{"compound": "Na4NiTeO6", "space_group": "P-1", "method": "r2SCAN+U", "average spin moment per Ni atom including induced moments [μB]": 2}